First-principles data

Task: estimate the r2SCAN meta-GGA result for CsCl-type RhGd.
Answer: wavelength of the dip in reflectivity 510 nm and minimum reflectance of the dip 36 %